DFT results

Calculations on VRhSn in No. 216 with r2SCAN meta-GGA (remark: without LO-TO splitting) yield a highest optical phonon frequency at Γ of 227 1/cm.